Computed values

- C10H10FeN4O10 [P-1, #2]: r²SCAN+rVV10 electron DOS mass mde 5.5 m_0, CB effective density of states at 300 K 3.3e+20 cm^-3, energy difference from the first conduction band to the next with the same spin 0.13 eV, energy distance to the bottom of the conduction band of opposite spin 0.01 eV, hole DOS mass mdh 17 m_0, effective valence band density of states (300 K) 1.8e+21 cm^-3
- Zn9Cu2Zr [I41/amd, #141]: r²SCAN hyperbolic bandwidth 0.00 eV, avg. Im ε_inter for λ from 800 to 2500 nm 43